Q: What does HSE give for LaPaTe4 in P21/m?
A: The calculated band gap Eg is 0.00 eV.